Calculated properties

We ran GGA-PBEsol on CaMn$_{2}$NbO$_{6}$ in P1 and found that its harmonic average of the effective mass of holes over crystal directions is 1.902 m_0, its VRH shear modulus G is 52.69 GPa, its Hill-averaged Young's modulus is 139.3 GPa, its maximum site-projected spin moment is 3.929 μ_B, its Poisson's ratio (Hill) is 0.322 and its polycrystalline longitudinal sound velocity is 6.405 km s⁻¹.